1. hexagonal PdAg3 (#187): PET-MAD-S 1.6 (machine-learned potential) unit cell volume 66.89 Å³, number of formula units Z 1
2. hexagonal ordered InSe0.75S0.25 (#187): PET-OMAD-S+D3(BJ) (machine-learned potential) cell volume (16 atoms) 425.1 Å³, volume per atom 26.57 Å³
3. tetragonal TaNbTe8 (#89): PET-MAD-S 1.6 (machine-learned potential) unit cell volume 303.5 Å³, number of formula units Z 1, volume per atom 30.35 Å³
4. rock salt plutonium monoantimonide: mBEEF conventional cell volume 239.6 Å³, number of formula units Z 4, volume per atom 29.95 Å³
5. orthorhombic ordered In0.75Ga0.25As (#38): PBE conventional cell volume (16 atoms) 450.4 Å³
6. orthorhombic Al3PAs2 (#44): MACE-MPA-0 (machine-learned potential) volume of the conventional unit cell 269.1 Å³, number of formula units Z 2, volume per atom 22.42 Å³
7. tetragonal SrZrO2S (#99): r2SCAN volume of the conventional unit cell 92.71 Å³, number of atoms in the cell 5, volume per atom 18.54 Å³
8. Zr6CN2 (P-31m): r2SCAN unit-cell volume (Z = 1) 150.0 Å³
9. CdZn3SSe3 (R3m): PET-OMAD-S (machine-learned potential) cell volume V (hexagonal axes) 549.4 Å³, number of formula units Z 3
10. CuGaSSe (Cc): PBEsol cell volume V (16 atoms) 317.2 Å³, volume per atom 19.83 Å³
11. PuAl2 (Fd-3m): HISS (remark: not the ground state) conventional cell volume 480.4 Å³, number of formula units Z 8
12. tetragonal Cu2AlBS4 (#82): PET-MAD-S 1.6 (machine-learned potential) volume of the unit cell 258.9 Å³, number of atoms in the cell 16, volume per atom 16.18 Å³
13. SrBi2S4 (Cmcm): MACE-MPA-0+D3(BJ) (machine-learned potential) unit cell volume (28 atoms) 718.5 Å³
14. orthorhombic K2PdS2 (#36): PBEsol unit cell volume 485.8 Å³, number of formula units Z 4
15. NaCl-type barium monoxide: r²SCAN+D4 conventional cell volume 169.0 Å³, number of formula units Z 4
16. KRb3AuICl2 (Pm): PBEsol+D3(BJ) conventional cell volume 286.7 Å³, number of formula units Z 1
17. orthorhombic Pb2LaNbS2O4 (#25): PBEsol unit cell volume (10 atoms) 207.1 Å³
18. monoclinic Tl2ScSbTe4 (#10): r²SCAN+rVV10 volume of the conventional unit cell 258.9 Å³, number of atoms in the cell 8
19. monoclinic ordered Ba1.5Sr1.5OS2 (#8): Hartree-Fock conventional cell volume 692.7 Å³, number of atoms in the cell 24
20. rhombohedral Hg2Zn3S4Se (#160): PET-OMAD-S (machine-learned potential) cell volume V (hexagonal axes) 664.5 Å³, number of formula units Z 3, volume per atom 22.15 Å³
21. tetragonal WCoAl5 (#123): optB88-vdW unit cell volume 107.3 Å³, number of atoms in the cell 7
22. hexagonal Sc2YAlO6 (#187): MACE-MPA-0 (machine-learned potential) cell volume V (10 atoms) 126.5 Å³, volume per atom 12.65 Å³
23. orthorhombic NiCu (#65): WC unit cell volume (4 atoms) 43.45 Å³
24. CdHg3STe3 (Amm2): r2SCAN unit cell volume 526.0 Å³, number of formula units Z 2
25. hexagonal CuScSn (#186): HSE06 volume of the conventional unit cell 115.2 Å³, number of formula units Z 2
26. trigonal SnSi3 (#156): CHGNet 0.3.0 (machine-learned potential) conventional cell volume 95.26 Å³, number of formula units Z 1, volume per atom 23.81 Å³
27. monoclinic ScIn2Cu3O6 (#12): PBEsol volume of the unit cell 321.1 Å³, number of atoms in the cell 24
28. HfTaSi2 (R-3m): MACE-MPA-0 (machine-learned potential) cell volume V (hexagonal axes) 212.4 Å³, number of formula units Z 3, volume per atom 17.70 Å³
29. monoclinic tritin tetroxide (#14): PET-OMAD-S+D3(BJ) (machine-learned potential) unit cell volume (14 atoms) 214.4 Å³
30. delafossite cuprous chromite: r²SCAN+U conventional cell volume (hexagonal axes, Z = 3) 130.8 Å³
31. orthorhombic La4PTe3 (#65): r2SCAN cell volume V (16 atoms) 523.2 Å³
32. orthorhombic Pt2Al (#62): r2SCAN conventional cell volume (12 atoms) 174.8 Å³, volume per atom 14.57 Å³